CsTa(BO3)2 (I41/amd) by DFT-r2SCAN => net moment 0.00 μB/formula unit